Calculated properties

When orthorhombic Ba₃Ga₂Pb₂ (Immm) is calculated with r2SCAN meta-GGA, the absorption cross section per particle volume (C_abs/V) for a small sphere immersed in water, 400 to 700 nm is 15 μm²/μm³ and the absorption cross section per particle volume (C_abs/V) for a small sphere immersed in water, 700 to 1350 nm is 4.3 μm²/μm³.
We ran r2SCAN meta-GGA on tetragonal AuSn₄ (I4₁/a) and found that its absorption cross section per particle volume (C_abs/V) for a small sphere immersed in water, 400 to 700 nm is 8.5 μm²/μm³ and its absorption cross section per particle volume (C_abs/V) for a small sphere immersed in water, 700 to 1350 nm is 1.9 μm²/μm³.